formula; space group; functional; result
(C3H7N)(C2N2S4); P1; r2SCAN+D4; "unit cell volume 258.6 Å³; number of atoms in the cell 19"
orthorhombic K2NaTlAs2; Ibam; HSEsol; "unit cell volume 703.2 Å³; number of formula units Z 4"
Au2ZnGeS4; I-42m; DFT-PBE; volume of the unit cell (Z = 2) 357.8 Å³
AlInN2; P-4m2; DFT-PBE; "volume of the unit cell 52.83 Å³; number of formula units Z 1"
KCr3S5; P21/m; DFT-PBE; volume of the unit cell (18 atoms) 345.4 Å³
MgHf2Mo; P4/mmm; DFT-r2SCAN; "volume of the conventional unit cell 81.00 Å³; number of atoms in the cell 4"
LaPd4Si; Cmmm; MACE-MPA-0 (machine-learned potential); volume of the conventional unit cell (Z = 2) 217.2 Å³
cubic TiNbMo2; Fm-3m; DFT-PBEsol; conventional cell volume (16 atoms) 252.4 Å³
triclinic Ag2CuSbO4; P-1; r2SCAN+rVV10; "cell volume V (Z = 4) 433.0 Å³; volume per atom 13.53 Å³"
B1 InAs; -; optB88-vdW; "unit cell volume 195.3 Å³; number of atoms in the cell 8; volume per atom 24.42 Å³"
rhombohedral CaAu2Si; R-3m; PET-MAD-S 1.6 (machine-learned potential); unit-cell volume (hexagonal axes, 12 atoms) 251.4 Å³
delafossite PdCoO2; R-3m; DFT-PBEsol; unit-cell volume (hexagonal axes, 12 atoms) 120.9 Å³
tetragonal V3O2N; P4/mmm; DFT-PBE; "cell volume V 60.30 Å³; number of formula units Z 1"
orthorhombic Sr4Ge3O10; Cmce; r2SCANh; unit cell volume (68 atoms) 862.9 Å³
hexagonal GdInO3; P63/mmc; DFT-r2SCAN; unit cell volume (10 atoms) 145.1 Å³
tetragonal Cu2GaAlTe4; I-42m; DFT-PBEsol; "unit-cell volume 428.8 Å³; number of formula units Z 2"
triclinic Mg8Ni3Mn2O13; P-1; r2SCAN+U; unit cell volume (Z = 1) 247.5 Å³
triclinic Rb2In2(Te4O10)(TeO3)2; P-1; DFT-PBEsol; "cell volume 450.6 Å³; number of atoms in the cell 26"
tetragonal MoWO6; P4mm; DFT-PBE; "unit-cell volume 115.5 Å³; number of atoms in the cell 8"
AlN; -; r2SCAN+rVV10; cell volume (4 atoms) 41.48 Å³
Li2BeSiO4; Pc; r2SCAN+rVV10; "conventional cell volume 139.8 Å³; number of formula units Z 2; volume per atom 8.740 Å³"
triclinic Mg4SnGeSi2N8; P1; DFT-PBEsol; "volume of the unit cell (16 atoms) 187.2 Å³; volume per atom 11.70 Å³"
monoclinic Sc2Hf5Ti2N10; C2/m; DFT-r2SCAN; "volume of the unit cell 439.7 Å³; number of atoms in the cell 38"
Zn6Se3TeS2; P2; MACE-MPA-0 (machine-learned potential); volume of the conventional unit cell (12 atoms) 255.9 Å³
trigonal In5BP3Sb3; P3m1; SevenNet-0 (machine-learned potential); "unit-cell volume 337.9 Å³; number of atoms in the cell 12"
monoclinic Lu4B2O9; P21/c; DFT-HSE06; "cell volume 683.4 Å³; number of formula units Z 4; volume per atom 11.39 Å³"
trigonal TaVSSe3; P3m1; r2SCAN+rVV10; "unit cell volume 124.8 Å³; number of atoms in the cell 6"
hexagonal BaZrP2; P63/mmc; DFT-r2SCAN; "volume of the unit cell 198.3 Å³; number of formula units Z 2"
hexagonal LaCuZn; P-6m2; DFT-r2SCAN; "conventional cell volume 64.86 Å³; number of formula units Z 1; volume per atom 21.62 Å³"
cubic YMnCo4; F-43m; DFT-r2SCAN; unit cell volume (Z = 4) 334.6 Å³
Heusler TiCo2Al; -; TM; unit cell volume (Z = 4) 193.0 Å³
Mg2ZnTe3; Immm; r2SCAN+rVV10; volume of the conventional unit cell (Z = 2) 301.5 Å³